Calculated properties

With PET-OMAD-S (machine-learned potential), we obtain for ScAgSn₂ in P4/mmm, no. 123 a shear modulus (Hill average) of 27.71 GPa, a Young's modulus (Hill average) of 74.28 GPa, an elastic constant C11 of 103.4 GPa, an elastic constant C12 of 74.28 GPa, an elastic constant C13 of 53.16 GPa and an elastic constant C33 of 130.5 GPa.

With hybrid DFT (HSE06), we obtain for Ca₃In₂Ge₃O₁₂ in Ia3̄d, no. 230 a theoretical least direct gap of 4.60 eV and a theoretical band gap with spin-orbit coupling of 4.60 eV.

Calculations on RbK2LiH4 in Cmcm with DFT (r2SCAN) yield a quadrupole coupling size (K) of 1.36 MHz, a highest NQR line (K) of 0.781 MHz, a field gradient Vzz (Li) of -0.129 ×10²¹ V/m², a field gradient's asymmetry (Li) of 0.03, a quadrupole coupling size (Li) of 0.125 MHz and a highest NQR line (Li) of 0.062 MHz.

With r2SCAN+rVV10, we obtain for a-Al₀.₃₉La₀.₃₇Mg₀.₂₄O₁.₃₈ (remark: a learned potential made the glass) an electronic dielectric constant of 3.43 and a static dielectric constant of 15.5.

With r2SCAN+rVV10 shifted to the HSE06 gap, we obtain for Tl₃InAt₄ in I4/mmm, no. 139 a refractive index at 589 nm (across c) of 3.23 and a refractive index at 589 nm (along c) of 3.16.

Calculations on Rh₂Al₃ in P3̄m1, no. 164 with DFT (LDA) yield a density of states within about 0.2 eV of the Fermi level of 0.572 states/eV per atom.

Calculations on Ti₃CuGa₃ in C2/m, no. 12 with DFT (r2SCAN) yield a nearest neighbours (Cu–Ga) of 2.40 Å, a nearest neighbours (Ga–Ga) of 2.50 Å, a nearest neighbours (Ti–Ga) of 2.65 Å and a nearest neighbours (Ti–Cu) of 2.68 Å.

Calculations on YThPd₂ in Amm2, no. 38 with DFT (r2SCAN) yield a states at the Fermi level of 0.88 per eV per atom.

Calculations on Li₂PbGeSe₄ in Cm, no. 8 with hybrid DFT (HSE06) yield a theoretical band gap of 2.4 eV.

Calculations on ErOF in R3̄m, no. 166 with DFT (r2SCAN) yield an electron Frohlich coupling of 4.72, an electron polaron binding of 313 meV, a hole Frohlich coupling of 6.78 and a mean longitudinal polar phonon of 62 meV.

Calculations on Bi₂In₃O₈ in C2/m, no. 12 with DFT (r2SCAN) yield an elastic constant (C11) of 141 GPa, an elastic constant (C12) of 103 GPa, an elastic constant (C13) of 86.3 GPa, an elastic constant (C22) of 199 GPa, an elastic constant (C23) of 120 GPa and an elastic constant (C33) of 184 GPa.

With r2SCAN+rVV10 with HSE06 band edges, we obtain for a Fm3̄m RbI(100)/Pnma Sr₃GeO(010) heterostructure, fit 3 a valence offset (film less substrate) of -4.29 eV and a conduction offset (film less substrate) of -0.341 eV.